When SrNi4Si4 [P42/nmc] is calculated with r2SCAN, the Bader volume averaged over Sr sites is 16.1 Å³, the Bader volume averaged over Ni sites is 13.4 Å³ and the Bader volume averaged over Si sites is 14.2 Å³.